DFT results

When Y3Ni3Cu (Cmcm) is calculated with DFT-r2SCAN, the optical reflectivity R at 450 nm is 57 %, the optical reflectivity R at 550 nm is 55 %, the optical reflectivity R at 633 nm is 55 % and the optical reflectivity R at 650 nm is 55 %.
We ran DFT-r2SCAN on antiperovskite AlCPr₃ and found that its optical reflectivity R at 450 nm is 51 %, its optical reflectivity R at 550 nm is 54 %, its optical reflectivity R at 633 nm is 50 % and its optical reflectivity R at 650 nm is 49 %.
When monoclinic Hf₂N₄Sc₃ (No. 12) is calculated with DFT-r2SCAN, the optical reflectivity R at 450 nm is 42 %, the optical reflectivity R at 550 nm is 50 %, the optical reflectivity R at 633 nm is 49 % and the optical reflectivity R at 650 nm is 48 %.
We ran DFT-r2SCAN on cubic Mg₂YZn (No. 216) and found that its optical reflectivity R at 450 nm is 57 %, its optical reflectivity R at 550 nm is 52 %, its optical reflectivity R at 633 nm is 54 % and its optical reflectivity R at 650 nm is 54 %.
We ran r2SCAN+rVV10 on rhombohedral S₃Te₄Y₈Zn (No. 166) and found that its optical reflectivity R at 450 nm is 25 %, its optical reflectivity R at 550 nm is 32 %, its optical reflectivity R at 633 nm is 37 % and its optical reflectivity R at 650 nm is 39 %.
We ran DFT-r2SCAN on tetragonal MnPtTi₂ (No. 123) and found that its optical reflectivity R at 450 nm is 57 %, its optical reflectivity R at 550 nm is 55 %, its optical reflectivity R at 633 nm is 54 % and its optical reflectivity R at 650 nm is 54 %.
We ran DFT-r2SCAN on Ti4N5 (I4/m) and found that its optical reflectivity R at 450 nm is 33 %, its optical reflectivity R at 550 nm is 40 %, its optical reflectivity R at 633 nm is 39 % and its optical reflectivity R at 650 nm is 38 %.
When rhombohedral Ag₂AlInY₄ (No. 166) is calculated with DFT-r2SCAN, the optical reflectivity R at 450 nm is 46 %, the optical reflectivity R at 550 nm is 45 %, the optical reflectivity R at 633 nm is 50 % and the optical reflectivity R at 650 nm is 52 %.